Task: estimate the DFT-r2SCAN result for HfNbCN [P3m1].
Answer: volume of the conventional unit cell 47.19 Å³ and number of formula units Z 1

Q: What does DFT-r2SCAN give for SrCaMn2O6 [Pmn21]?
A: The volume of the conventional unit cell is 212.0 Å³, the number of atoms in the cell is 20 and the volume per atom is 10.60 Å³.

Q: What does r²SCAN+rVV10 give for HfRu2Te6 [Pm]?
A: The volume of the conventional unit cell is 1822 Å³ and the number of formula units Z is 8.

Task: estimate the DFT-PBEsol result for CaGe4O9 [C2].
Answer: volume of the conventional unit cell 338.8 Å³, number of formula units Z 2 and volume per atom 12.10 Å³

Q: What does DFT-r2SCAN give for Ba2SrMg [P4mm]?
A: The volume of the conventional unit cell is 209.8 Å³ and the number of atoms in the cell is 4.

Task: estimate the PET-OMAD-S+D3(BJ) (machine-learned potential) result for In2Al5GaTe4S4 [Cm].
Answer: volume of the conventional unit cell (32 atoms) 794.5 Å³

Task: estimate the MACE-MPA-0 (machine-learned potential) result for Mg5CuIn [P4/mmm].
Answer: volume of the conventional unit cell 150.7 Å³ and number of formula units Z 1

Q: What does DFT-r2SCAN give for La2SbSe [Imma]?
A: The volume of the conventional unit cell is 1021 Å³ and the number of formula units Z is 8.

Q: What does GFN1-xTB (tight binding) give for beta-titanium?
A: The volume of the conventional unit cell is 35.47 Å³ and the number of atoms in the cell is 2.

Q: What does DFT-PBEsol give for Nb3WAl2C2 [P3m1]?
A: The volume of the conventional unit cell is 111.9 Å³, the number of formula units Z is 1 and the volume per atom is 13.99 Å³.

Q: What does DFT-r2SCAN give for Fe6GaSi [P4/mmm]?
A: The volume of the conventional unit cell is 93.92 Å³, the number of atoms in the cell is 8 and the volume per atom is 11.74 Å³.

Task: estimate the r²SCAN+rVV10 result for sodium tellurate dihydrate (Na2H4TeO6) [C2/m].
Answer: volume of the conventional unit cell 260.0 Å³ and number of atoms in the cell 26